1. CdBiSb (P1): r2SCAN+rVV10 theoretical density 8.46 g/cm3, energy above the convex hull of competing phases 116 meV/atom, cohesive energy 2.14 eV/atom, density of states at the Fermi level 0.38 per eV per atom
2. Cs2AcLaSe4 (P2/m): HSE06 theoretical density 5.227 g/cm3, average nearest-neighbor distance ⟨d$_{NN}$⟩ 3.219 Å, a-axis length 7.890 Å, lattice constant b 4.555 Å, unit cell dimension c 8.779 Å, lattice parameter β (conventional cell) 107.4 degrees
3. amorphous Si18Sb5Te51.6Se25.4: a learned potential mass per unit volume 4.553 g/cm3, atom density 28.256 atoms/nm³, mean coordination number 2.512
4. Li$_{2}$Fe$_{2}$Ru$_{2}$O$_{9}$ (P3c1): r2SCAN theoretical density 5.34 g/cm3, energy above the convex hull of competing phases 18 meV/atom, cohesive energy 4.91 eV/atom